DFT results

Q: What does DFT (r2SCAN) give for YRh2Si4 (space group Pnma)?
A: The nearest-neighbour Rh–Si distance is 2.43 angstrom and the nearest-neighbour Y–Si distance is 2.86 angstrom.

Q: What does r2SCAN+rVV10 give for Nb2PTe2 (space group R-3m, No. 166)?
A: The nearest-neighbour Nb–P distance is 2.46 angstrom and the nearest-neighbour Nb–Te distance is 2.87 angstrom.

Task: estimate the DFT (r2SCAN) result for Ti4Rh3Ir (space group P4/mmm, No. 123).
Answer: nearest-neighbour Ti–Rh distance 2.68 angstrom and nearest-neighbour Ti–Ir distance 2.70 angstrom

Task: estimate the DFT (r2SCAN) result for Sc3PdAl3Sn2 (space group P-62m).
Answer: nearest-neighbour Pd–Al distance 2.62 angstrom, nearest-neighbour Al–Sn distance 2.77 angstrom and nearest-neighbour Sc–Pd distance 2.80 angstrom